Simulation summary

| compound | symmetry | system | functional | dopant solution energy [eV] | dopant ΔH_sol at saturation [eV] | volume change per dopant atom [Å^3] | solute-vacancy binding energy [eV] |
|---|---|---|---|---|---|---|---|
| Pt15AgB16 | Cm | dilute Ag solute | r2SCAN meta-GGA | 1.23 | 1.23 | 0.6 | 0.55 |